Calculated properties

Ba4SbI5 [C2/m] | HSEsol | unit cell volume: 984.0 Å³ | number of atoms in the cell: 20
Lu2GeTe [I-42d] | PET-OMat-S (machine-learned potential) | unit cell volume (16 atoms): 576.4 Å³
trigonal CsHgBr3 [P3_121] | r2SCAN+rVV10 | unit cell volume (15 atoms): 540.8 Å³
monoclinic W3NbS4Te4 [Pm] | r2SCAN+D3(BJ) | cell volume (12 atoms): 270.3 Å³
monoclinic Pd5NiGe4 [Pm] | HSE06 | unit cell volume (Z = 1): 153.5 Å³
rhombohedral Cu5Mg [R32] | r2SCAN+SOC | unit cell volume (hexagonal axes, 18 atoms): 223.0 Å³
Li2BaO(O2) [P4/mmm] | r2SCAN | volume of the unit cell (Z = 1): 77.82 Å³
monoclinic Cd4SeS2Te [Pm] | r2SCAN | unit-cell volume (8 atoms): 228.0 Å³ | volume per atom: 28.51 Å³
Ag2InSbSe4 [Aem2] | PET-MAD-S 1.6 (machine-learned potential) | volume of the conventional unit cell (Z = 4): 913.3 Å³
tetragonal Li2PbGeTe4 [I-4] | PBE+D3(BJ) | cell volume V (Z = 2): 542.0 Å³
tetragonal LaHfIr2 [P4/mmm] | HISS | unit cell volume (Z = 1): 78.77 Å³ | volume per atom: 19.69 Å³
hexagonal InAlO3 [P6_3/mmc] | r2SCAN+rVV10 | volume of the conventional unit cell: 108.0 Å³ | number of atoms in the cell: 10
orthorhombic IrIn3 [Pnma] | r2SCAN | cell volume: 334.4 Å³ | number of atoms in the cell: 16
orthorhombic Eu2GeAs2 [Cmc2_1] | PBEsol | unit cell volume (20 atoms): 480.5 Å³
orthorhombic GaAlBAs3 [C222_1] | MACE-MPA-0 (machine-learned potential) | volume of the unit cell (24 atoms): 482.6 Å³ | volume per atom: 20.11 Å³
orthorhombic Ga4Sb3Bi [Pmm2] | MACE-MPA-0 (machine-learned potential) | unit cell volume (Z = 1): 244.3 Å³ | volume per atom: 30.53 Å³